Within MACE-MPA-0 (machine-learned potential), NbInO2 (space group R-3m) is found to have a unit cell volume (hexagonal axes, Z = 3) of 174.3 Å³. rhombohedral SrInB2O6 (space group No. 148) was studied in PBEsol, where its unit cell volume (hexagonal axes) equals 371.2 Å³ and its number of formula units Z equals 3. Within r2SCAN+U, monoclinic CuIn2TiO6 (space group No. 14) is found to have a unit cell volume of 221.4 Å³, a number of formula units Z of 2 and a volume per atom of 11.07 Å³. monoclinic Ta2PdS6 (space group No. 12) was studied in rVV10, where its unit cell volume equals 360.7 Å³, its number of atoms in the cell equals 18 and its volume per atom equals 20.04 Å³. Within PBEsol, rhombohedral NaYSeTe (space group No. 160) is found to have a unit cell volume (hexagonal axes) of 331.4 Å³ and a number of formula units Z of 3. rhombohedral InGa2BAs4 (space group No. 160) was studied in r²SCAN, where its unit cell volume (hexagonal axes, Z = 3) equals 525.9 Å³ and its volume per atom equals 21.91 Å³. rhombohedral ordered Cd0.25Hg0.75Se0.75Te0.25 (space group No. 160) was studied in r²SCAN, where its unit cell volume (hexagonal axes) equals 740.1 Å³, its number of atoms in the cell equals 24 and its volume per atom equals 30.84 Å³. orthorhombic TlPdPuSe3 (space group No. 63) was studied in r2SCAN+rVV10, where its unit cell volume (Z = 4) equals 596.6 Å³. Within PBE, tetragonal Hf2CN (space group No. 123) is found to have a unit cell volume (4 atoms) of 48.78 Å³ and a volume per atom of 12.19 Å³. Within r²SCAN, monoclinic La8MgAg2 (space group No. 12) is found to have a unit cell volume (Z = 2) of 721.8 Å³. trigonal Sn5Si7 (space group No. 156) was studied in GFN1-xTB (tight binding), where its unit cell volume (12 atoms) equals 314.4 Å³. Within r²SCAN, tetragonal ScHf4TaSi4 (space group No. 128) is found to have a unit cell volume of 352.0 Å³ and a number of atoms in the cell of 20. Within r²SCAN, bcc W is found to have a unit cell volume of 31.94 Å³ and a number of atoms in the cell of 2. orthorhombic ordered Ge0.25Sn0.75 (space group No. 67) was studied in HISS, where its unit cell volume equals 529.1 Å³ and its number of atoms in the cell equals 16. cubic CdZnIn4Se4S4 (space group No. 216) was studied in r²SCAN, where its unit cell volume equals 1348 Å³ and its number of formula units Z equals 4. zinc-blende CdTe was studied in PBE, where its unit cell volume (Z = 4) equals 290.7 Å³. Within PBE, hexagonal Laves phase FeBe2 is found to have a unit cell volume (Z = 4) of 102.5 Å³. tetragonal BPS4 (space group No. 82) was studied in MACE-MPA-0 (machine-learned potential), where its unit cell volume (12 atoms) equals 233.8 Å³. hexagonal Zr3RhPd2Zn3 (space group No. 189) was studied in r²SCAN, where its unit cell volume (9 atoms) equals 152.8 Å³. cubic LiLa2MnO6 (space group No. 225) was studied in r2SCAN+U, where its unit cell volume (Z = 4) equals 446.4 Å³ and its volume per atom equals 11.16 Å³. orthorhombic ZrMnH3 (space group No. 63) was studied in PBE, where its unit cell volume equals 163.6 Å³ and its number of atoms in the cell equals 20. trigonal PdCo3Au3In5 (space group No. 156) was studied in HSE06, where its unit cell volume equals 238.8 Å³, its number of formula units Z equals 1 and its volume per atom equals 19.90 Å³. ZrNb3C2N2 (space group P3m1) was studied in HSE12+SOC, where its unit cell volume equals 90.74 Å³ and its number of atoms in the cell equals 8. rhombohedral Ti4TaRu3Cu2 (space group No. 160) was studied in PET-OMAD-S (machine-learned potential), where its unit cell volume (hexagonal axes) equals 431.3 Å³ and its number of formula units Z equals 3.